With r2SCAN+rVV10, we obtain for MoB2O6 in Cm a crystallographic density Dx of 2.67 g/cm³ and an atomisation energy per atom of 6.24 eV atom⁻¹.

Calculations on TlAgCd2S4 in I-4 with r2SCAN+rVV10 yield a crystallographic density Dx of 5.49 g/cm³, a decomposition energy (negative if stable) of 20 meV/atom and an atomisation energy per atom of 3.05 eV atom⁻¹.

Calculations on InGa2P3 in I-4m2 with PBEsol yield a crystallographic density Dx of 4.413 g/cm³, a ⟨dNN⟩ of 2.394 Å, a unit-cell parameter a of 3.941 Å, a c of 16.82 Å and a mean distance d_avg of the 4 nearest atoms from the Ga site of 2.373 Å.

Calculations on Rb4Au3I7 in C2/m with PBE yield a crystallographic density Dx of 3.16 g/cm³, a decomposition energy (negative if stable) of 37 meV/atom and an atomisation energy per atom of 2.40 eV atom⁻¹.

Calculations on Cs6Cu3Cl10 in P1 with r2SCAN+rVV10 yield a crystallographic density Dx of 4.07 g/cm³, a decomposition energy (negative if stable) of 32 meV/atom, an atomisation energy per atom of 3.33 eV atom⁻¹ and a density of states at the Fermi level of 0.14 per eV per atom.

Calculations on Li3WO3N in P6_3mc with r²SCAN yield a crystallographic density Dx of 4.99 g/cm³ and an atomisation energy per atom of 5.24 eV atom⁻¹.

Calculations on K2UTaO6 in Fm-3m with r²SCAN yield a crystallographic density Dx of 6.89 g/cm³, a decomposition energy (negative if stable) of 10 meV/atom and an atomisation energy per atom of 6.27 eV atom⁻¹.

Calculations on GdTa4C5 in C2/m with r²SCAN yield a crystallographic density Dx of 13.08 g/cm³, an atomisation energy per atom of 8.00 eV atom⁻¹ and a density of states at the Fermi level of 0.29 per eV per atom.

With r2SCAN+rVV10, we obtain for EuCuSb in P63/mmc a crystallographic density Dx of 7.74 g/cm³, a decomposition energy (negative if stable) of -46 meV/atom, an atomisation energy per atom of 3.95 eV atom⁻¹ and a density of states at the Fermi level of 0.29 per eV per atom.

With r2SCAN+rVV10, we obtain for USb2O6 in C2/m a crystallographic density Dx of 7.26 g/cm³, a decomposition energy (negative if stable) of 7 meV/atom and an atomisation energy per atom of 5.47 eV atom⁻¹.

Calculations on RuMoCl6 in R32 with r2SCAN+U+rVV10 yield a crystallographic density Dx of 3.65 g/cm³, a decomposition energy (negative if stable) of 36 meV/atom and a density of states at the Fermi level of 0.32 per eV per atom.

Calculations on Nb5P4 in I4/m with r²SCAN yield a crystallographic density Dx of 6.07 g/cm³, a decomposition energy (negative if stable) of 179 meV/atom, an atomisation energy per atom of 5.95 eV atom⁻¹ and a density of states at the Fermi level of 0.37 per eV per atom.